We ran r2SCAN+rVV10 and r2SCAN on Mo3WSe4S4 [P3m1, #156] and found that its effective e33 along the optimum direction is 0.04 C m⁻², its largest longitudinal piezoelectric charge coefficient is 0.3 pC/N, its maximum shear piezoelectric coefficient d is 0.5 pC/N, its absolute value of the hydrostatic piezoelectric charge coefficient is 0.1 pC/N, its longitudinal piezoelectric g constant maximised over direction is 1.9 mV m/N and its largest squared thickness coupling factor is 0.0 %.
When 4H-SiC [P63mc] is calculated with DFT-r2SCAN, the effective e33 along the optimum direction is 0.12 C m⁻², the largest longitudinal piezoelectric charge coefficient is 0.2 pC/N, the maximum shear piezoelectric coefficient d is 0.2 pC/N, the absolute value of the hydrostatic piezoelectric charge coefficient is 0.1 pC/N, the longitudinal piezoelectric g constant maximised over direction is 2.5 mV m/N and the largest squared thickness coupling factor is 0.0 %.
We ran DFT-r2SCAN on Cu2InAlSe2S2 [P1] and found that its effective e33 along the optimum direction is 0.28 C m⁻², its largest longitudinal piezoelectric charge coefficient is 3.1 pC/N, its maximum shear piezoelectric coefficient d is 4.8 pC/N, its absolute value of the hydrostatic piezoelectric charge coefficient is 0.9 pC/N, its longitudinal piezoelectric g constant maximised over direction is 33.8 mV m/N and its largest squared thickness coupling factor is 0.7 %.
We ran DFT-r2SCAN on Ba3MgTaNbO9 [P3m1] and found that its effective e33 along the optimum direction is 0.49 C m⁻², its largest longitudinal piezoelectric charge coefficient is 3.0 pC/N, its maximum shear piezoelectric coefficient d is 5.5 pC/N, its absolute value of the hydrostatic piezoelectric charge coefficient is 1.3 pC/N, its longitudinal piezoelectric g constant maximised over direction is 10.1 mV m/N and its largest squared thickness coupling factor is 0.3 %.
When SrS3 [P-42_1m, #113] is calculated with DFT-r2SCAN, the effective e33 along the optimum direction is 0.46 C m⁻², the largest longitudinal piezoelectric charge coefficient is 8.4 pC/N, the maximum shear piezoelectric coefficient d is 17.1 pC/N, the absolute value of the hydrostatic piezoelectric charge coefficient is 0.0 pC/N, the longitudinal piezoelectric g constant maximised over direction is 69.1 mV m/N and the largest squared thickness coupling factor is 2.2 %.
When TiAlO3 [P1, #1] is calculated with r2SCAN+U and HSE06, the effective e33 along the optimum direction is 0.82 C m⁻², the largest longitudinal piezoelectric charge coefficient is 2.6 pC/N, the maximum shear piezoelectric coefficient d is 4.9 pC/N, the absolute value of the hydrostatic piezoelectric charge coefficient is 1.5 pC/N, the longitudinal piezoelectric g constant maximised over direction is 19.4 mV m/N and the largest squared thickness coupling factor is 1.3 %.
We ran DFT-r2SCAN on Cu2La2O2SeS [P4mm, #99] and found that its effective e33 along the optimum direction is 0.19 C m⁻², its largest longitudinal piezoelectric charge coefficient is 2.0 pC/N, its maximum shear piezoelectric coefficient d is 4.3 pC/N, its absolute value of the hydrostatic piezoelectric charge coefficient is 1.6 pC/N, its longitudinal piezoelectric g constant maximised over direction is 11.4 mV m/N and its largest squared thickness coupling factor is 0.2 %.
We ran r2SCAN and HSE06 on RuSrTeO6 [P312, #149] and found that its effective e33 along the optimum direction is 0.12 C m⁻², its largest longitudinal piezoelectric charge coefficient is 1.3 pC/N, its maximum shear piezoelectric coefficient d is 2.7 pC/N, its absolute value of the hydrostatic piezoelectric charge coefficient is 0.0 pC/N, its longitudinal piezoelectric g constant maximised over direction is 12.3 mV m/N and its largest squared thickness coupling factor is 0.1 %.
When Sr4Sb6O19 [I23, #197] is calculated with DFT-r2SCAN, the effective e33 along the optimum direction is 0.35 C m⁻², the largest longitudinal piezoelectric charge coefficient is 5.1 pC/N, the maximum shear piezoelectric coefficient d is 8.8 pC/N, the absolute value of the hydrostatic piezoelectric charge coefficient is 0.0 pC/N, the longitudinal piezoelectric g constant maximised over direction is 52.5 mV m/N and the largest squared thickness coupling factor is 0.9 %.
We ran DFT-r2SCAN on Hf4Ca4O11 [Pm, #6] and found that its effective e33 along the optimum direction is 1.09 C m⁻², its largest longitudinal piezoelectric charge coefficient is 4.4 pC/N, its maximum shear piezoelectric coefficient d is 4.9 pC/N, its absolute value of the hydrostatic piezoelectric charge coefficient is 3.5 pC/N, its longitudinal piezoelectric g constant maximised over direction is 15.9 mV m/N and its largest squared thickness coupling factor is 1.5 %.
We ran DFT-r2SCAN on Y4C3 [I-43d, #220] and found that its effective e33 along the optimum direction is 3.60 C m⁻², its largest longitudinal piezoelectric charge coefficient is 58.1 pC/N, its maximum shear piezoelectric coefficient d is 101 pC/N, its absolute value of the hydrostatic piezoelectric charge coefficient is 0.0 pC/N, its longitudinal piezoelectric g constant maximised over direction is 56.1 mV m/N and its largest squared thickness coupling factor is 12.7 %.
We ran DFT-r2SCAN on SbB2O4F [P32] and found that its effective e33 along the optimum direction is 1.22 C m⁻², its largest longitudinal piezoelectric charge coefficient is 9.6 pC/N, its maximum shear piezoelectric coefficient d is 17.1 pC/N, its absolute value of the hydrostatic piezoelectric charge coefficient is 7.7 pC/N, its longitudinal piezoelectric g constant maximised over direction is 66.2 mV m/N and its largest squared thickness coupling factor is 6.6 %.
We ran r2SCAN+rVV10 and r2SCAN on CdGaSbSe [R3m] and found that its effective e33 along the optimum direction is 0.08 C m⁻², its largest longitudinal piezoelectric charge coefficient is 0.8 pC/N, its maximum shear piezoelectric coefficient d is 0.8 pC/N, its absolute value of the hydrostatic piezoelectric charge coefficient is 0.7 pC/N, its longitudinal piezoelectric g constant maximised over direction is 7.2 mV m/N and its largest squared thickness coupling factor is 0.1 %.
When LaCaAsS [R3m, #160] is calculated with r2SCAN+rVV10 and r2SCAN, the effective e33 along the optimum direction is 0.06 C m⁻², the largest longitudinal piezoelectric charge coefficient is 1.7 pC/N, the maximum shear piezoelectric coefficient d is 2.5 pC/N, the absolute value of the hydrostatic piezoelectric charge coefficient is 0.8 pC/N, the longitudinal piezoelectric g constant maximised over direction is 11.5 mV m/N and the largest squared thickness coupling factor is 0.0 %.
When Na3BeAlSi2O8 [P21212] is calculated with DFT-r2SCAN, the effective e33 along the optimum direction is 0.02 C m⁻², the largest longitudinal piezoelectric charge coefficient is 0.2 pC/N, the maximum shear piezoelectric coefficient d is 1.4 pC/N, the absolute value of the hydrostatic piezoelectric charge coefficient is 0.0 pC/N, the longitudinal piezoelectric g constant maximised over direction is 4.0 mV m/N and the largest squared thickness coupling factor is 0.0 %.
When Al10ZnO16 [R3m, #160] is calculated with DFT-r2SCAN, the effective e33 along the optimum direction is 0.19 C m⁻², the largest longitudinal piezoelectric charge coefficient is 0.6 pC/N, the maximum shear piezoelectric coefficient d is 1.2 pC/N, the absolute value of the hydrostatic piezoelectric charge coefficient is 0.1 pC/N, the longitudinal piezoelectric g constant maximised over direction is 8.4 mV m/N and the largest squared thickness coupling factor is 0.1 %.
When SnMnTl2Te4 [I-42m, #121] is calculated with r2SCAN+rVV10 and PBEsol+U, the effective e33 along the optimum direction is 0.07 C m⁻², the largest longitudinal piezoelectric charge coefficient is 2.3 pC/N, the maximum shear piezoelectric coefficient d is 4.5 pC/N, the absolute value of the hydrostatic piezoelectric charge coefficient is 0.0 pC/N, the longitudinal piezoelectric g constant maximised over direction is 8.6 mV m/N and the largest squared thickness coupling factor is 0.0 %.
We ran r2SCAN+U and HSE06 on VCrIn2O6 [R3, #146] and found that its effective e33 along the optimum direction is 1.52 C m⁻², its largest longitudinal piezoelectric charge coefficient is 10.6 pC/N, its maximum shear piezoelectric coefficient d is 20.6 pC/N, its absolute value of the hydrostatic piezoelectric charge coefficient is 4.5 pC/N, its longitudinal piezoelectric g constant maximised over direction is 73.6 mV m/N and its largest squared thickness coupling factor is 6.4 %.
When V2ScO6 [Cm, #8] is calculated with r2SCAN+U and HSE06, the effective e33 along the optimum direction is 2.18 C m⁻², the absolute value of the hydrostatic piezoelectric charge coefficient is 4.7 pC/N and the largest squared thickness coupling factor is 3.8 %.
When half-Heusler NiYSb is calculated with DFT-r2SCAN, the effective e33 along the optimum direction is 0.45 C m⁻², the largest longitudinal piezoelectric charge coefficient is 4.4 pC/N, the maximum shear piezoelectric coefficient d is 7.5 pC/N, the absolute value of the hydrostatic piezoelectric charge coefficient is 0.0 pC/N, the longitudinal piezoelectric g constant maximised over direction is 24.6 mV m/N and the largest squared thickness coupling factor is 0.7 %.